ordered InAs0.75P0.25 [P-43m, no. 215], arsenic-on-indium antisite defect (As_{In}) by r2SCAN+rVV10 with HSE06 band edges → ZPL energy for electron capture by the +2 charge state 0.37 eV, reorganisation energy λ for electron capture by a centre of charge +2 0.20 eV, ⟨ħω⟩ (e⁻ capture, initial q = +2) 26 meV, lower-bound estimate of the Huang–Rhys parameter S for electron trapping in charge state +2 7.8, classical energy barrier to non-radiative electron capture by the defect in charge state +2 0.04 eV
La3Ni2Sn4 [C2/m, no. 12] by DFT (r2SCAN) → average Bader volume of La 24.3 Å3, average Bader volume of Ni 20.2 Å3, average Bader volume of Sn 31.0 Å3
ferroelectric RbH2PO4 [Fdd2, no. 43] by DFT (r2SCAN) → elastic modulus c44 10.0 GPa, elastic modulus c55 10.6 GPa, elastic modulus c66 42.4 GPa
Ca2SnO4 [Pbam, no. 55], calcium-site vacancy (V_{Ca}) by r2SCAN with HSE06 band edges (remark: further charges may be stable) → spectral width of the emission at T = 300 K (e⁻ capture, initial q = -1) 0.66 eV
LiCa7Ge3H3 [Pnma, no. 62], magnesium substituting for lithium (Mg_{Li}) by r2SCAN with HSE06 band edges → (+/0) level relative to the valence band maximum 1.23 eV, (+/0) level's depth below the conduction band minimum 0.01 eV
ordered Sr0.25Ca0.75HfO3 [Pm, no. 6] by MPB, on r2SCAN with the gap of HSE06 → short-wavelength limit of anomalous group-velocity dispersion in a waveguide 561 nm
Sr3PbF8 [I4/mmm] by DFT (r2SCAN) → hole effective mass in the ab plane 2.2 mₑ
A15 Mo3Sn [Pm-3n], -0.8% biaxial strain in the (110) plane by PET-MAD-S 1.6 (machine-learned potential) → wavenumber of the lowest-lying optical phonon at the Brillouin zone centre (negative if imaginary) 107.7 cm⁻¹
NbW2 [I4/mmm, no. 139] by DFT (r2SCAN) → imaginary part of the interband dielectric function at 3 eV 21, imaginary part of the interband dielectric function at 5 eV 24
CaLa2Mg9 [R-3m, no. 166] by DFT (r2SCAN) (remark: metallic, and in good metals electrons carry most of the heat) → ratio of bulk to shear moduli (K/G) 1.86, longitudinal wave speed c_L 4.71 km/s, transverse sound velocity 2.64 km/s, Debye-averaged speed of sound 2.93 km/s, θ_Debye 289 K, glass limit of κ_lat 0.61 W m⁻¹ K⁻¹
K2SCl4I2 [I4/mmm] by PET-OMat-S (machine-learned potential) → wavenumber of the lowest-lying optical phonon at the Brillouin zone centre (negative if imaginary) -41.48 cm⁻¹
BiCu6S6 [Cm, no. 8] by DFT (r2SCAN) → plasma energy 2.61 eV, Fermi-surface rms average of v_F 2.91 ×10⁵ m/s, ρ_0 × λ 21.8 ×10⁻¹⁶ Ω m², smallest intraband plasma frequency 1.54 eV, plasma frequency along the direction where it is highest 3.45 eV, ρλ along the most favorable axis 12.5 ×10⁻¹⁶ Ω m²
CuPdF4 [P21/c] by r2SCAN+rVV10 → net magnetization 0.2 μB/atom
La2InN [P6_3/mmc, no. 194] by vdW-DF2 (remark: doubtful: it includes the strain energy of another functional's geometry) → E_f -0.8 eV atom⁻¹
Nb4GaC2 [Cmcm] by DFT (r2SCAN) → elastic modulus c44 94.7 GPa, elastic modulus c55 148 GPa, elastic modulus c66 177 GPa
AgHfCl6 [C2/m, no. 12] by r2SCAN+rVV10 → mean atomic volume 27 Å3/atom
CaMg30SnO32 [P4/mmm, no. 123] by DFT (r2SCAN) → mean atomic volume 10 Å3/atom
Pmn2_1 Cu2HgSiSe4 (110) with a Fm-3m TmN (100) overlayer by r2SCAN+rVV10 → W_sep 0.728 J/m², minimum interfacial distance 1.96 Å, interface dipole -1.45 eV
K5BaNbAs4 [Cc, no. 9] by r2SCAN+rVV10 → mean atomic volume 34 Å3/atom
PdAl5 [I4/mcm] by DFT (r2SCAN) → principal EFG component V_zz at the Pd site 1.98 ×10²¹ V/m², η of the EFG at Pd 0.00, modulus of the palladium nuclear quadrupole coupling e²Qq/h 31.6 MHz, highest zero-field quadrupole resonance frequency of the Pd nuclei 9.49 MHz
Pnma SrZrO3(010) on P4/nmm LaOF(001) by r2SCAN+rVV10 with HSE06 band edges → valence-band edge of SrZrO3 above that of LaOF -0.73 eV, conduction-band edge of SrZrO3 above that of LaOF -1.82 eV
ordered Ga0.5Al0.5N [Pna2_1, no. 33], (320) slab by DFT (r2SCAN) → surface energy σ 2.2 J/m²
WO3 [Pbcn, no. 60], hole transport by HSE06+SOC → maximum power factor divided by relaxation time at 300 K 28 ×10¹⁰ W/(m K² s), maximum power factor divided by relaxation time at 600 K 59 ×10¹⁰ W/(m K² s), maximum power factor divided by relaxation time at 900 K 75 ×10¹⁰ W/(m K² s)
YPt5Sb [P4/mmm, no. 123] by PBEsol+SOC → phonon energy at which the cumulative resistivity at 77 K reaches 50% of its total 9.2 meV